DFT results

Q: What does r2SCAN + SOC give for La4O4Se3 [Amm2]?
A: The intrinsic carrier concentration at 900 K is 2.9e+15 per cm³.

Task: estimate the r2SCAN + SOC result for rock-salt scandium monobismuthide [Fm-3m] (remark: The undoped crystal's own electrons and holes change the coefficient by 10 μV/K or more up to 10²¹ per cm³ at 300 K, up to 10²¹ at 600 K and up to 10²¹ at 900 K, and the second set's often at heavier doping and lower temperature too. Those values, of which some even have their sign reversed, hang on the overlap, and on giving electrons and holes the same relaxation time. r2SCAN can close a real gap. HSE06 gives these bands no gap).
Answer: intrinsic carrier concentration at 300 K 8.7e+20 per cm³, intrinsic carrier concentration at 600 K 8.9e+20 per cm³ and intrinsic carrier concentration at 900 K 9.4e+20 per cm³

Task: estimate the r2SCAN + SOC result for barium silver silicide (Ba2AgSi3) [Fddd] (remark: The undoped crystal's own electrons and holes change the coefficient by 10 μV/K or more up to 10¹⁹ per cm³ at 300 K, up to 10²⁰ at 600 K and up to 10²¹ at 900 K, and the second set's often at heavier doping and lower temperature too. Those values, of which some even have their sign reversed, hang on the gap, and on giving electrons and holes the same relaxation time. r2SCAN usually makes a gap too narrow).
Answer: intrinsic carrier concentration at 300 K 9.5e+18 per cm³, intrinsic carrier concentration at 600 K 7.3e+19 per cm³ and intrinsic carrier concentration at 900 K 1.9e+20 per cm³

Task: estimate the r2SCAN + SOC result for titanium nickel aluminum antimonide (Ti2Ni2AlSb) [I-42d] (remark: The undoped crystal's own electrons and holes change the coefficient by 10 μV/K or more up to 10¹⁹ per cm³ at 600 K and up to 10²⁰ at 900 K, and the second set's often at heavier doping and lower temperature too. Those values, of which some even have their sign reversed, hang on the gap, and on giving electrons and holes the same relaxation time. HSE06 gives these bands a gap of 0.79 eV).
Answer: intrinsic carrier concentration at 600 K 8.4e+17 per cm³ and intrinsic carrier concentration at 900 K 1.5e+19 per cm³

Task: estimate the r2SCAN + SOC result for rubidium platinum carbide (Rb2PtC2) [P-3m1] (remark: The undoped crystal's own electrons and holes change the coefficient by 10 μV/K or more up to 10¹⁹ per cm³ at 900 K, and the second set's often at heavier doping and lower temperature too. Those values hang on the gap, and on giving electrons and holes the same relaxation time. r2SCAN usually makes a gap too narrow. HSE06 gives these bands a gap of 1.49 eV).
Answer: intrinsic carrier concentration at 600 K 2.7e+16 per cm³ and intrinsic carrier concentration at 900 K 9.4e+17 per cm³

Q: What does HSE06 + SOC give for Ga2Te5 [I4/m]?
A: The intrinsic carrier concentration at 900 K is 2.5e+16 per cm³.

Task: estimate the r2SCAN + SOC result for beta-tin(II) selenide (remark: The undoped crystal's own electrons and holes change the coefficient by 10 μV/K or more up to 10¹⁸ per cm³ at 600 K and up to 10¹⁹ at 900 K, and the second set's often at heavier doping and lower temperature too. Those values hang on the gap, and on giving electrons and holes the same relaxation time. r2SCAN usually makes a gap too narrow. HSE06 gives these bands a gap of 0.45 eV).
Answer: intrinsic carrier concentration at 300 K 1.9e+16 per cm³, intrinsic carrier concentration at 600 K 1e+18 per cm³ and intrinsic carrier concentration at 900 K 5.9e+18 per cm³

Q: What does r2SCAN + SOC give for calcium zinc arsenide (Ca2Zn2As3) [C2/m] (remark: The undoped crystal's own electrons and holes change the coefficient by 10 μV/K or more up to 10¹⁸ per cm³ at 600 K and up to 10¹⁹ at 900 K, and the second set's often at heavier doping and lower temperature too. Those values hang on the gap, and on giving electrons and holes the same relaxation time. r2SCAN usually makes a gap too narrow. HSE06 gives these bands a gap of 0.80 eV)?
A: The intrinsic carrier concentration at 300 K is 1.4e+15 per cm³, the intrinsic carrier concentration at 600 K is 5.2e+17 per cm³ and the intrinsic carrier concentration at 900 K is 5.1e+18 per cm³.

Task: estimate the r2SCAN + SOC result for magnesium rhodium aluminum boride (Mg2Rh5AlB2) [P4/mbm] (remark: The undoped crystal's own electrons and holes change the coefficient by 10 μV/K or more up to 10²¹ per cm³ at 300 K, up to 10²¹ at 600 K and up to 10²¹ at 900 K, and the second set's often at heavier doping and lower temperature too. Those values hang on the overlap, and on giving electrons and holes the same relaxation time. r2SCAN can close a real gap).
Answer: intrinsic carrier concentration at 300 K 6.5e+21 per cm³, intrinsic carrier concentration at 600 K 6.5e+21 per cm³ and intrinsic carrier concentration at 900 K 6.5e+21 per cm³

Task: estimate the HSE06 + SOC result for InSbTe2 [R3m].
Answer: intrinsic carrier concentration at 300 K 2.4e+19 per cm³, intrinsic carrier concentration at 600 K 4.1e+19 per cm³ and intrinsic carrier concentration at 900 K 7.1e+19 per cm³

Q: What does HSE06 + SOC give for Cd3Zn2TeSe4 [Imm2]?
A: The intrinsic carrier concentration at 900 K is 1.1e+16 per cm³.

Q: What does HSE06 + SOC give for Si2BAs [I-42d]?
A: The intrinsic carrier concentration at 300 K is 1.2e+14 per cm³, the intrinsic carrier concentration at 600 K is 1.4e+17 per cm³ and the intrinsic carrier concentration at 900 K is 2e+18 per cm³.

Task: estimate the HSE06 + SOC result for SrLaAgTe2S [Cmcm].
Answer: intrinsic carrier concentration at 900 K 1.2e+16 per cm³

Task: estimate the r2SCAN + SOC result for AgAl3As2Se2 [P-4m2].
Answer: intrinsic carrier concentration at 900 K 3.1e+15 per cm³

Q: What does HSE06 + SOC give for tantalum cobalt aluminum antimonide (Ta2Co2AlSb) [I-42d]?
A: The intrinsic carrier concentration at 600 K is 4.8e+14 per cm³ and the intrinsic carrier concentration at 900 K is 8.9e+16 per cm³.

Q: What does r2SCAN + SOC give for ordered HgSe0.2S0.8 [P3m1] (remark: The undoped crystal's own electrons and holes change the coefficient by 10 μV/K or more up to 10¹⁹ per cm³ at 300 K, up to 10²⁰ at 600 K and up to 10²⁰ at 900 K, and the second set's often at heavier doping and lower temperature too. Those values, of which some even have their sign reversed, hang on the gap, and on giving electrons and holes the same relaxation time. r2SCAN can close a real gap)?
A: The intrinsic carrier concentration at 300 K is 3.9e+18 per cm³, the intrinsic carrier concentration at 600 K is 1.1e+19 per cm³ and the intrinsic carrier concentration at 900 K is 2.1e+19 per cm³.

Task: estimate the HSE06 + SOC result for tetragonal LaBiOS2.
Answer: intrinsic carrier concentration at 600 K 1.3e+17 per cm³ and intrinsic carrier concentration at 900 K 1.8e+18 per cm³

Q: What does HSE06 + SOC give for K2GeAs2 [Ibam]?
A: The intrinsic carrier concentration at 900 K is 1.8e+16 per cm³.

Task: estimate the HSE06 + SOC result for indium(II) sulfide (InS) [P63/mmc].
Answer: intrinsic carrier concentration at 900 K 6.8e+14 per cm³

Task: estimate the r2SCAN + SOC result for SrIn2P2 [P63/mmc] (remark: The undoped crystal's own electrons and holes change the coefficient by 10 μV/K or more up to 10¹⁸ per cm³ at 900 K, and the second set's often at heavier doping and lower temperature too. Those values hang on the gap, and on giving electrons and holes the same relaxation time. r2SCAN usually makes a gap too narrow. HSE06 gives these bands a gap of 1.03 eV).
Answer: intrinsic carrier concentration at 600 K 3.6e+15 per cm³ and intrinsic carrier concentration at 900 K 1.6e+17 per cm³

Q: What does HSE06 + SOC give for ReGaSi [P4/nmm]?
A: The intrinsic carrier concentration at 300 K is 1.1e+14 per cm³, the intrinsic carrier concentration at 600 K is 1.5e+17 per cm³ and the intrinsic carrier concentration at 900 K is 2.3e+18 per cm³.

Q: What does HSE06 + SOC give for Cd2GeP4 [Pnma]?
A: The intrinsic carrier concentration at 600 K is 3.6e+14 per cm³ and the intrinsic carrier concentration at 900 K is 4.3e+16 per cm³.

Task: estimate the HSE06 hybrid DFT result for TbAgSe2 [I41md].
Answer: intrinsic carrier concentration at 900 K 6.9e+15 per cm³

Task: estimate the HSE06 + SOC result for mercury zinc telluride (HgZn2Te3) [Cc].
Answer: intrinsic carrier concentration at 600 K 1.4e+14 per cm³ and intrinsic carrier concentration at 900 K 1.1e+16 per cm³

Task: estimate the HSE06 + SOC result for BaAg2SnSe3S [P1].
Answer: intrinsic carrier concentration at 600 K 1.1e+15 per cm³ and intrinsic carrier concentration at 900 K 5.3e+16 per cm³

Task: estimate the r2SCAN + SOC result for tin(IV) sulfide (SnS2) [Fd-3m].
Answer: intrinsic carrier concentration at 900 K 3.3e+16 per cm³

Task: estimate the HSE06 + SOC result for K2Sn2O3 [I213].
Answer: intrinsic carrier concentration at 900 K 7.4e+14 per cm³

Task: estimate the r2SCAN + SOC result for intermetallic CoIn3 [P42/mnm] (remark: The undoped crystal's own electrons and holes change the coefficient by 10 μV/K or more up to 10²¹ per cm³ at 300 K, up to 10²¹ at 600 K and up to 10²¹ at 900 K, and the second set's often at heavier doping and lower temperature too. Those values, of which some even have their sign reversed, hang on the overlap, and on giving electrons and holes the same relaxation time).
Answer: intrinsic carrier concentration at 300 K 8e+20 per cm³, intrinsic carrier concentration at 600 K 9e+20 per cm³ and intrinsic carrier concentration at 900 K 1.1e+21 per cm³

Task: estimate the r2SCAN + SOC result for AgIn2SbTe2 [I-4m2] (remark: The undoped crystal's own electrons and holes change the coefficient by 10 μV/K or more up to 10¹⁹ per cm³ at 300 K, up to 10¹⁹ at 600 K and up to 10²⁰ at 900 K, and the second set's often at heavier doping and lower temperature too. Those values, of which some even have their sign reversed, hang on the gap, and on giving electrons and holes the same relaxation time. r2SCAN usually makes a gap too narrow. HSE06 gives these bands a gap of 0.28 eV).
Answer: intrinsic carrier concentration at 300 K 4.4e+17 per cm³, intrinsic carrier concentration at 600 K 2.3e+18 per cm³ and intrinsic carrier concentration at 900 K 6.8e+18 per cm³

Q: What does HSE06 + SOC give for SrGaAs [Pnma]?
A: The intrinsic carrier concentration at 300 K is 2.1e+19 per cm³, the intrinsic carrier concentration at 600 K is 4.7e+19 per cm³ and the intrinsic carrier concentration at 900 K is 9.1e+19 per cm³.

Task: estimate the HSE06 + SOC result for CaMgSn [Pnma].
Answer: intrinsic carrier concentration at 300 K 4e+19 per cm³, intrinsic carrier concentration at 600 K 6.4e+19 per cm³ and intrinsic carrier concentration at 900 K 1e+20 per cm³

Q: What does HSE06 + SOC give for MoZn7 [Fm-3m]?
A: The intrinsic carrier concentration at 300 K is 3.9e+21 per cm³, the intrinsic carrier concentration at 600 K is 3.9e+21 per cm³ and the intrinsic carrier concentration at 900 K is 3.9e+21 per cm³.